Simulation summary

r²SCAN gives AlO6PtTa (P42nm, no. 102) a mean atomic volume of 10.5 Å^3/atom.

r²SCAN+rVV10 predicts that AgIn2NaSe4 (P2/c, no. 13) has a mean atomic volume of 22.8 Å^3/atom.